With PBE, we obtain for CrMnSb2 (Pmma) a cell volume of 161.8 Å³ and a number of atoms in the cell of 8.
Calculations on Tc3Co (P63/mmc) with OFR2 yield a cell volume (Z = 2) of 103.9 Å³.
Calculations on TiNbN2 (P-6m2) with PBE yield a cell volume of 40.62 Å³, a number of atoms in the cell of 4 and a volume per atom of 10.15 Å³.
With optB88-vdW, we obtain for NaAgAu2Se2 (C2/m) a cell volume (12 atoms) of 316.2 Å³.
With PBE+D3, we obtain for delafossite CoPdO2 (R-3m) a cell volume (hexagonal axes, 12 atoms) of 123.7 Å³.
Calculations on MgFeRh2C (P4/mmm) with r2SCAN yield a cell volume (5 atoms) of 63.60 Å³.
With rVV10, we obtain for AlGa2N3 (Fmm2) (remark: doubtful: it relaxed to a cell whose proportions differ from the given one's by over 8%) a cell volume of 333.6 Å³ and a number of formula units Z of 4.
Calculations on Ca5La3S8 (R-3m) with r2SCAN yield a cell volume (hexagonal axes) of 1153 Å³ and a number of atoms in the cell of 48.
Calculations on MgF2 (P2/m) with r²SCAN+rVV10 yield a cell volume of 400.7 Å³, a number of formula units Z of 12 and a volume per atom of 11.13 Å³.
Calculations on YZnCuSi2 (I-4m2) with PBEsol yield a cell volume of 159.0 Å³ and a number of formula units Z of 2.
With SevenNet-l3i5+D3(BJ) (machine-learned potential), we obtain for NaLaPb2O6 (I-42m) a cell volume of 292.6 Å³ and a number of atoms in the cell of 20.
With PBEsol, we obtain for Al2Sc3Ga2N7 (I4mm) a cell volume of 279.9 Å³, a number of formula units Z of 2 and a volume per atom of 9.997 Å³.
With HSE06, we obtain for Au2ZnGeS4 (I-42m) a cell volume (16 atoms) of 340.8 Å³ and a volume per atom of 21.30 Å³.
With SevenNet-l3i5+D3(BJ) (machine-learned potential), we obtain for Ga4AlSb5 (R3m) a cell volume (hexagonal axes) of 837.5 Å³, a number of formula units Z of 3 and a volume per atom of 27.92 Å³.
Calculations on ZrIrAl (P63/mmc) with r²SCAN+rVV10 yield a cell volume of 103.5 Å³ and a number of atoms in the cell of 6.
Calculations on Mg4Sn3SiN8 (R3m) with r2SCAN yield a cell volume (hexagonal axes) of 633.1 Å³ and a number of formula units Z of 3.
With MACE-MPA-0 (machine-learned potential), we obtain for Si2GeSn (P3m1) a cell volume of 99.00 Å³, a number of formula units Z of 1 and a volume per atom of 24.75 Å³.
Calculations on Zr4PdPt (P4/mmm) with EAM (force field) yield a cell volume of 125.9 Å³ and a number of atoms in the cell of 6.
Calculations on KBSe2 (Fddd) with r²SCAN+rVV10 yield a cell volume (64 atoms) of 1580 Å³.
With HSE06, we obtain for BaSrZnP2 (Cmc21) a cell volume of 539.0 Å³ and a number of atoms in the cell of 20.
With HSE06, we obtain for beta-BiF3 a cell volume of 233.8 Å³, a number of atoms in the cell of 16 and a volume per atom of 14.61 Å³.
With vdW-DF2, we obtain for rock-salt HfC a cell volume (Z = 4) of 105.9 Å³.
Calculations on In3Ga2P5 (I-4m2) with PET-OMAD-S (machine-learned potential) yield a cell volume of 464.2 Å³ and a number of formula units Z of 2.
Calculations on Ba3Mg3AsP2H3 (R3) with r2SCAN yield a cell volume (hexagonal axes) of 782.9 Å³, a number of atoms in the cell of 36 and a volume per atom of 21.75 Å³.
Calculations on tetragonal HfO2 with r2SCAN yield a cell volume (Z = 2) of 66.57 Å³.
Calculations on Mg2Cd2S3Te (Cmmm) with PBEsol yield a cell volume (16 atoms) of 331.5 Å³ and a volume per atom of 20.72 Å³.
With rev-vdW-DF2, we obtain for YSc2Au3 (P4/mmm) a cell volume of 122.3 Å³ and a number of formula units Z of 1.
With PET-OMAD-S+D3(BJ) (machine-learned potential), we obtain for BiS2 (C2/m) a cell volume of 521.4 Å³ and a number of formula units Z of 8.
Calculations on Rb2Na2Mg3ZnAs4 (Fmm2) with BLYP yield a cell volume of 1377 Å³ and a number of atoms in the cell of 48.
Calculations on C15H13Cl3LuN3O (P-1) with r²SCAN+rVV10 yield a cell volume (Z = 2) of 789.1 Å³.
Calculations on KBaCo2O4 (I-4) with r²SCAN+U yield a cell volume (Z = 2) of 241.4 Å³.
With PET-MAD-S 1.6+D3(BJ) (machine-learned potential), we obtain for WSTe (R3m) a cell volume (hexagonal axes, 9 atoms) of 190.1 Å³.